Simulation summary

| Compound | Symmetry | Case | Theory | Remark | Result |
|---|---|---|---|---|---|
| TiTaC<sub>2</sub> | R-3m | - | r²SCAN | - | high-energy cut-off of the phonon spectrum 91 meV |
| Ti<sub>4</sub>SiPN<sub>2</sub> | P-6m2 | - | r²SCAN | - | Re(ε) at 633 nm -1.9; imaginary part of the dielectric constant at a wavelength of 633 nm 26 |
| Li2PrIrH8 | P-3m1 | - | r²SCAN | - | d<sub>NN</sub>(Ir–H) 1.66 Å; d<sub>NN</sub>(Li–H) 2.06 Å; d<sub>NN</sub>(Pr–H) 2.52 Å |
| MgHgS2 | P3m1 | holes | r²SCAN + SOC | The undoped crystal's own electrons and holes change the coefficient by 10 μV/K or more up to 10¹⁸ per cm³ at 900 K, and the second set's often at heavier doping and lower temperature too. Those values hang on the gap, and on giving electrons and holes the same relaxation time. r2SCAN usually makes a gap too narrow. HSE06 gives these bands a gap of 1.72 eV | peak thermoelectric power factor per relaxation time at 300 K 12 ×10¹⁰ W/(m K² s); peak thermoelectric power factor per relaxation time at 600 K 29 ×10¹⁰ W/(m K² s); peak thermoelectric power factor per relaxation time at 900 K 44 ×10¹⁰ W/(m K² s) |